First-principles data

compound & space group & theory & electric field gradient Vzz at Cu [×10²¹ V/m²] & Cu-site field-gradient asymmetry parameter & absolute value of eQV_zz/h at the copper nucleus [MHz] & highest pure quadrupole resonance frequency of copper [MHz] & electric field gradient Vzz at Mn [×10²¹ V/m²] & Mn-site field-gradient asymmetry parameter \\
\hline
C12H24Cl2CuMn2N4O8 & P-1, #2 & r2SCAN+rVV10 & -5.56 & 0.13 & 29.6 & 14.8 & 5.21 & 0.05 \\